When cubic Ag4Hf3S8 [P4_332] is calculated with r²SCAN, the volume of the conventional unit cell is 1279 Å³ and the number of atoms in the cell is 60.

When cubic ZnY3C [Pm-3m] is calculated with GGA-PBEsol, the volume of the conventional unit cell is 112.2 Å³ and the number of formula units Z is 1.

We ran GGA-PBEsol on Cs2LiGaCl6 [P4/mmm] and found that its unit cell volume (Z = 1) is 259.4 Å³.

We ran r²SCAN on orthorhombic CuAlTe2 [Fdd2] and found that its unit-cell volume (Z = 8) is 876.6 Å³.

We ran r²SCAN+D3(BJ) on C10H8As3O6V [C2] and found that its unit-cell volume (Z = 2) is 722.5 Å³ and its volume per atom is 12.90 Å³.

When trigonal GeSi3 [P3m1] is calculated with GFN1-xTB (tight binding), the cell volume is 90.21 Å³ and the number of formula units Z is 1.

We ran GGA-PBEsol on fluorite CdF2 [Fm-3m] and found that its unit cell volume is 156.1 Å³ and its number of formula units Z is 4.

We ran r²SCAN+rVV10 on rhombohedral IrTaNbO7 [R3m] and found that its unit-cell volume (hexagonal axes) is 418.8 Å³ and its number of atoms in the cell is 30.

When triclinic BiIn3Te6 [P-1] is calculated with r²SCAN, the unit cell volume (Z = 2) is 772.4 Å³.

We ran GGA-PBE on orthorhombic CaCuOS [Pmmm] and found that its conventional cell volume (4 atoms) is 67.11 Å³.

When InGaAlN3 [P3m1] is calculated with PET-MAD-S 1.6 (machine-learned potential), the volume of the unit cell is 74.43 Å³ and the number of atoms in the cell is 6.

We ran PET-OMAD-S (machine-learned potential) on monoclinic HfNb2C3 [C2/m] and found that its unit cell volume is 136.5 Å³ and its number of atoms in the cell is 12.